First-principles data

Formula & Space group & Theory & Result \\
\hline
Hg$_{2}$Zn$_{2}$OF$_{6}$ & Fd$\bar{3}$m, no. 227 & r2SCAN & η$_{Q}$(F) 0.83 \\
Cs4PtH6 & Im-3m & r²SCAN+rVV10 & η$_{Q}$(H) 0.00; H NQCC (absolute value) 0.083 MHz; maximum hydrogen nuclear quadrupole resonance (NQR) frequency 0.062 MHz \\
Na3Li3CdI8 & R-3m & r²SCAN+rVV10 & η$_{Q}$(Cd) 0.00 \\
Rh$_{5}$Pt$_{6}$Cu & Immm, no. 71 & r2SCAN & η$_{Q}$(Cu) 1; Cu NQCC (absolute value) 1.77 MHz; maximum copper nuclear quadrupole resonance (NQR) frequency 1.02 MHz \\
Sc2GaAl & P4/mmm & r2SCAN & η$_{Q}$(Al) 0.00; Al NQCC (absolute value) 0.144 MHz; maximum aluminum nuclear quadrupole resonance (NQR) frequency 0.043 MHz \\
Pd$_{12}$AuB$_{4}$ & Im$\bar{3}$, no. 204 & r2SCAN & η$_{Q}$(B) 0.00; B NQCC (absolute value) 0.198 MHz; maximum boron nuclear quadrupole resonance (NQR) frequency 0.099 MHz \\
Rb$_{4}$NaMn$_{3}$Br$_{12}$ & Im$\bar{3}$m, no. 229 & r²SCAN+U+rVV10 & η$_{Q}$(Mn) 0.00; Mn NQCC (absolute value) 28.4 MHz; maximum manganese nuclear quadrupole resonance (NQR) frequency 8.51 MHz \\
La$_{12}$InSi$_{6}$ & Im$\bar{3}$, no. 204 & r2SCAN & η$_{Q}$(Si) 0.01 \\
Cs4CaCd3Br12 & Im-3m & r²SCAN+rVV10 & η$_{Q}$(Cd) 0.00 \\
normal spinel magnesium aluminate & - & r2SCAN & η$_{Q}$(O) 0.00; O NQCC (absolute value) 1.01 MHz; maximum oxygen nuclear quadrupole resonance (NQR) frequency 0.304 MHz \\
CoPdAu & P4/nmm, no. 129 & r2SCAN & η$_{Q}$(Co) 0.00 \\
HfIrPtCu & Pmmm & r2SCAN & η$_{Q}$(Hf) 0.54; electric field gradient V$_{zz}$ at Cu -2.59 ×10²¹ V/m²; η$_{Q}$(Cu) 0.32 \\
Fr$_{2}$MnFe(CN)$_{6}$ & Fm$\bar{3}$m, no. 225 & r2SCAN & η$_{Q}$(N) 0.00; N NQCC (absolute value) 2.83 MHz; maximum nitrogen nuclear quadrupole resonance (NQR) frequency 2.12 MHz \\
K$_{3}$HgNi$_{2}$F$_{9}$ & P$\bar{3}$m1, no. 164 & r²SCAN+U & η$_{Q}$(Ni) 0.00 \\
LaPtGe$_{3}$ & I4mm, no. 107 & r2SCAN & η$_{Q}$(La) 0.00 \\
Ca2NiAl4Ge2 & I4/mmm & r2SCAN & η$_{Q}$(Al) 0.75; Al NQCC (absolute value) 11.0 MHz; maximum aluminum nuclear quadrupole resonance (NQR) frequency 3.02 MHz; electric field gradient V$_{zz}$ at Ge 0.66 ×10²¹ V/m²; η$_{Q}$(Ge) 0.00; Ge NQCC (absolute value) 3.11 MHz \\